First-principles data

EAM (force field) gives WMo (Fd-3m) a Hill shear modulus of 138.1 GPa, an aggregate Young's modulus Y (VRH) of 357.6 GPa, a C11 of 485.9 GPa, a C12 of 193.3 GPa, a C44 of 132.9 GPa and a Poisson's ratio (Voigt–Reuss–Hill average) of 0.295.

r2SCAN with HSE06 band edges gives the V_Hf defect in OI-HfO2 (under the most favorable growth conditions for the defect) an E_f(q = +4, E_F = E_VBM) of 4.43 eV, an E_f(q = +3, E_F = E_VBM) of 4.18 eV, an E_f(q = +2, E_F = E_VBM) of 5.16 eV, an E_f(q = +1, E_F = E_VBM) of 6.13 eV, an E_f(q = 0, E_F = E_VBM) of 7.21 eV and an E_f(q = -1, E_F = E_VBM) of 8.62 eV.

AK13 gives C22H12N2O2S (P-1) (under an applied pressure of 1 GPa) (remark: doubtful) an electron effective mass m* of 6.59 m₀.

r2SCAN + spin-orbit coupling predicts that RbBi(SeO4)2 (R-3) has a VB spin splitting of 0.00 meV, a linear-in-k valence-band spin-splitting parameter of 0.00 eV Å, a spin splitting of the conduction band of 0.00 meV and a conduction-band spin-splitting coefficient α of 0.00 eV Å.

r2SCAN gives La2PtCuSi4 (Amm2) a compression modulus of 110 GPa.

r2SCAN+rVV10 predicts that Ba2AgGa (R3m) has an elastic tensor component C11 of 41.4 GPa, an elastic tensor component C12 of 13.7 GPa, an elastic tensor component C13 of 8.2 GPa, an elastic tensor component C33 of 12.3 GPa, an elastic tensor component C44 of 2.4 GPa and an elastic tensor component C14 of 1.3 GPa.

r2SCAN predicts that the tetragonal LaC2(101) surface (a half-occupied layer of La termination above C) has a γ_surf of 1.53 J/m2.

r2SCAN+U predicts that CoInTeO6 (P312) has an elastic tensor component C11 of 357 GPa, an elastic tensor component C12 of 140 GPa, an elastic tensor component C13 of 119 GPa, an elastic tensor component C33 of 235 GPa, an elastic tensor component C44 of 85.8 GPa and an elastic tensor component C15 of 2.5 GPa.

r2SCAN gives Y5Mn3Sb8 (R-3m) a mean density of states in a window of roughly ±0.4 eV centred on E_F of 0.392 states/eV per atom, an electron spin polarization in an energy window around E_F of 69.93 % and a maximum spin magnetic moment on a single atom of 4.173 μB.

r2SCAN gives CrSbTe (P213) an opposite-spin valence band edge below the VBM of 0.03 eV and an opposite-spin conduction band edge above the CBM of 0.61 eV.

HSE06 gives Mo3Ru3Ga2 (R3m) a mean density of states in a window of roughly ±0.2 eV centred on E_F of 0.149 states/eV per atom.

r2SCAN+rVV10 predicts that TlScCl4 (P2/c) has a valence-band separation E_v1 − E_v2 of 0.19 eV.

Experimentally, BiFeO3 (R3c) has an ordered moment of 3.75 μB (for Fe). r2SCAN gives BiFeO3 (Pm) (remark: not the ground state) a maximum spin magnetic moment on a single atom of 3.853 μB.

HSE06 + spin-orbit coupling gives holes in LiGaAs2O7 (C2) a maximum PF/τ at 300 K of 14 ×10¹⁰ W/(m K² s), a maximum PF/τ at 600 K of 21 ×10¹⁰ W/(m K² s) and a maximum PF/τ at 900 K of 21 ×10¹⁰ W/(m K² s).

r2SCAN predicts that Cu2ZrTeSeS (C2/m) has an E_form of -0.84 eV/atom.

r2SCAN gives SrCu4As3 (P4/mmm) a mean atoms-in-molecules (AIM) charge on Sr of 1.40 e, a mean atoms-in-molecules (AIM) charge on Cu of 0.19 e and a mean atoms-in-molecules (AIM) charge on As of -0.73 e.

r2SCAN+rVV10 with HSE06 band edges predicts that interstitial Te in defect chalcopyrite ZnGa2Te4 (I-4) (in the growth that favours it most) (remark: further charges may be stable) has an E_f(q = +4, E_F = E_VBM) of 2.59 eV, an E_f(q = +3, E_F = E_VBM) of 1.94 eV and an E_f(q = -1, E_F = E_VBM) of 3.69 eV.

r2SCAN+rVV10 predicts that Ca4SnBiH (Cmcm) has a tin electric field gradient (V_zz) of -4.87 ×10²¹ V/m², an EFG asymmetry parameter η at the Sn site of 0.67, a bismuth electric field gradient (V_zz) of 4.72 ×10²¹ V/m², an EFG asymmetry parameter η at the Bi site of 0.87, a magnitude of the Bi quadrupole coupling constant of 48.1 MHz and a maximum bismuth nuclear quadrupole resonance (NQR) frequency of 7.50 MHz.

r2SCAN+U predicts that MgFeSiO4 olivine has an E_hull of 2 meV per atom and a ρ_calc of 3.83 g cm⁻³.

r2SCAN predicts that Ba2Sc2O5 (P4/mmm) (at 300 kelvin) has a phononic part of the thermal conductivity for heat flow along the crystallographic a axis of 3.4 W/mK, a lattice thermal conductivity along the b axis of 3.4 W/mK and a c-axis phonon thermal conductivity k_ph of 2.4 W/mK.

r2SCAN gives Mg4In3 (Immm) an average Bader volume of Mg of 9.0 Å3 and an average Bader volume of In of 40.8 Å3.

r2SCAN predicts that Mg4NiIrIn2 (P-6m2) has a G of 29.9 GPa, an elastic modulus (E) of 80.0 GPa, a Poisson's ratio ν of 0.34, a ρ_calc of 6.35 g cm⁻³, a modulus of hydrostatic compression of 79.9 GPa and a universal anisotropy index A^U of 0.58.

LDA predicts that Ti3VC2Sb2 (P3m1) has a theoretical band gap E_g of 0.00 eV.

r2SCAN+rVV10 predicts that RaLa2MnS5 (I4/mcm) has an E_hull of 0.0 meV per atom, an E_coh of 5.45 eV/atom, a ρ_calc of 5.35 g cm⁻³ and a heat of formation with spin-orbit effects included of -2.228 eV/atom.

r2SCAN+rVV10 gives K3NaMgCl6 (R-3c) a chlorine electric field gradient (V_zz) of 3.48 ×10²¹ V/m², an EFG asymmetry parameter η at the Cl site of 0.30, a magnitude of the Cl quadrupole coupling constant of 6.87 MHz and a maximum chlorine nuclear quadrupole resonance (NQR) frequency of 3.49 MHz.

TPSS gives CsRbCa2Bi2 (P4mm) (remark: doubtful) a reciprocal of the direction-averaged inverse hole effective mass of 2.275 m₀.

HSE06 gives Hg6SSe5 (Cm) a theoretical ε(lowest unoccupied) − ε(highest occupied) of 0.106 eV.

r2SCAN+rVV10 gives K3GdI6 (C2) a gadolinium electric field gradient (V_zz) of 1.53 ×10²¹ V/m², an EFG asymmetry parameter η at the Gd site of 0.99, a magnitude of the Gd quadrupole coupling constant of 47.0 MHz and a maximum gadolinium nuclear quadrupole resonance (NQR) frequency of 27.1 MHz.

r2SCAN gives interstitial Ge diffusion in wurtzite GaN (doubly positive) (remark: this method missed its lab check) an activation energy for migration in the (0 0 1) plane of 0.75 eV.

r2SCAN+rVV10 predicts that C14H15FeNO2 (P21) has an E_hull of 223 meV per atom, an E_coh of 4.91 eV/atom and a ρ_calc of 1.66 g cm⁻³.

r2SCAN + spin-orbit coupling gives Ga3PTe3 (Cm) (remark: The undoped crystal's own electrons and holes change the coefficient by 10 μV/K or more up to 10¹⁹ per cm³ at 300 K, up to 10²⁰ at 600 K and up to 10²⁰ at 900 K, and the second set's often at heavier doping and lower temperature too. Those values, of which some even have their sign reversed, hang on the gap, and on giving electrons and holes the same relaxation time. r2SCAN usually makes a gap too narrow. HSE06 gives these bands a gap of 0.38 eV) an undoped σ/τ along the least conducting axis at 300 K of 0.30 ×10¹⁸ per Ω m s, an undoped σ/τ along the least conducting axis at 600 K of 1.5 ×10¹⁸ per Ω m s and an undoped σ/τ along the least conducting axis at 900 K of 3.6 ×10¹⁸ per Ω m s.

r2SCAN+rVV10 predicts that Sr3GeSe4 (Pmn21) has a compression modulus of 42 GPa.